Ba4InSn [C2/c, No. 15] was studied in r2SCAN meta-GGA, where its worst-axis ρ_0λ equals 193 ×10⁻¹⁶ Ω m².